Q: What does r²SCAN+rVV10 give for Br$_{6}$Cs$_{2}$GaNp in C2/m?
A: The Np-site μ$_{spin}$ magnitude (incl. SOC) is 3.62 μB and the net spin moment with SOC is 3.88 μB per formula unit.

Q: What does r²SCAN+rVV10 give for FrGdPo$_{2}$ in R$\bar{3}$m?
A: The Gd-site μ$_{spin}$ magnitude (incl. SOC) is 7.02 μB.

Task: estimate the r²SCAN result for Ta5Nb4V in P4/mmm.
Answer: V-site μ$_{spin}$ magnitude (incl. SOC) 1.57 μB

Task: estimate the r²SCAN result for Ba$_{4}$CaHf$_{3}$O$_{12}$ in Im$\bar{3}$m.
Answer: O-site μ$_{spin}$ magnitude (incl. SOC) 0.17 μB and net spin moment with SOC 1.99 μB per formula unit

Q: What does r²SCAN give for GaIr$_{2}$Ni in P4/mmm?
A: The Ni-site μ$_{spin}$ magnitude (incl. SOC) is 0.88 μB.

Q: What does r²SCAN+U+rVV10 give for Br$_{5}$Cs$_{2}$CuTl in Cmc2$_{1}$?
A: The Tl-site μ$_{spin}$ magnitude (incl. SOC) is 0.20 μB.

Task: estimate the r²SCAN result for TiIr4Al5 in P4/mmm.
Answer: Ti-site μ$_{spin}$ magnitude (incl. SOC) 0.46 μB

Q: What does r²SCAN give for Fe$_{3}$LaTa$_{2}$ in P4/mmm?
A: The La-site μ$_{spin}$ magnitude (incl. SOC) is 0.16 μB and the net spin moment with SOC is 1.67 μB per formula unit.

Q: What does r²SCAN give for Ca$_{4}$N$_{8}$PuTh$_{3}$ in R$\bar{3}$m?
A: The Pu-site μ$_{spin}$ magnitude (incl. SOC) is 3.50 μB and the net spin moment with SOC is 3.86 μB per formula unit.

Task: estimate the r²SCAN result for Ge$_{6}$Os$_{7}$Yb$_{4}$ in Im$\bar{3}$m.
Answer: Yb-site μ$_{spin}$ magnitude (incl. SOC) 0.34 μB

Q: What does r²SCAN+U give for Al$_{2}$CeO$_{6}$Pu in C2?
A: The Ce-site μ$_{spin}$ magnitude (incl. SOC) is 0.95 μB, the Pu-site μ$_{spin}$ magnitude (incl. SOC) is 4.36 μB and the net spin moment with SOC is 5.84 μB per formula unit.

Q: What does r²SCAN+rVV10 give for K4YNp3Se8 in R-3m?
A: The Np-site μ$_{spin}$ magnitude (incl. SOC) is 3.61 μB and the net spin moment with SOC is 11.64 μB per formula unit.

Task: estimate the r²SCAN+rVV10 result for LiNaPu$_{2}$Se$_{4}$ in Cmcm.
Answer: Pu-site μ$_{spin}$ magnitude (incl. SOC) 4.63 μB

Q: What does r²SCAN give for Au$_{3}$EuIn$_{3}$ in Pmmn?
A: The Eu-site μ$_{spin}$ magnitude (incl. SOC) is 6.81 μB.

Q: What does r²SCAN give for HfTiMn2Ir2Al2 in P-4m2?
A: The Mn-site μ$_{spin}$ magnitude (incl. SOC) is 3.67 μB.

Q: What does r²SCAN+rVV10 give for MnPt3Te8 in R-3m?
A: The Mn-site μ$_{spin}$ magnitude (incl. SOC) is 3.71 μB and the net spin moment with SOC is 3.37 μB per formula unit.

Task: estimate the r²SCAN+rVV10 result for Br$_{3}$FPu$_{2}$ in C2/m.
Answer: Pu-site μ$_{spin}$ magnitude (incl. SOC) 4.70 μB and net spin moment with SOC 11.73 μB per formula unit

Task: estimate the r²SCAN+rVV10 result for Ge$_{2}$MnTe$_{4}$ in R$\bar{3}$m.
Answer: Mn-site μ$_{spin}$ magnitude (incl. SOC) 3.92 μB

Task: estimate the r²SCAN result for Cl$_{8}$Li$_{3}$Os in C222.
Answer: Os-site μ$_{spin}$ magnitude (incl. SOC) 1.51 μB

Q: What does r²SCAN+U give for CrLa$_{2}$O$_{7}$Sb in Imma?
A: The Cr-site μ$_{spin}$ magnitude (incl. SOC) is 2.53 μB and the net spin moment with SOC is 3.00 μB per formula unit.

Q: What does r²SCAN+U give for Br$_{6}$MgPuRb in P$\bar{3}$1c?
A: The Pu-site μ$_{spin}$ magnitude (incl. SOC) is 4.65 μB and the net spin moment with SOC is 4.86 μB per formula unit.

Q: What does r²SCAN+rVV10 give for CmSeBr in P2$_{1}$/c?
A: The Cm spin moment magnitude (with SOC) is 6.59 μB.

Q: What does r²SCAN give for CuO$_{6}$PtSr$_{2}$ in R$\bar{3}$?
A: The Cu-site μ$_{spin}$ magnitude (incl. SOC) is 0.84 μB, the Pt-site μ$_{spin}$ magnitude (incl. SOC) is 0.34 μB, the O-site μ$_{spin}$ magnitude (incl. SOC) is 0.20 μB and the net spin moment with SOC is 2.57 μB per formula unit.

Q: What does r²SCAN+rVV10 give for Br$_{6}$KPbRb$_{2}$ in P2$_{1}$/c?
A: The Pb-site μ$_{spin}$ magnitude (incl. SOC) is 0.17 μB.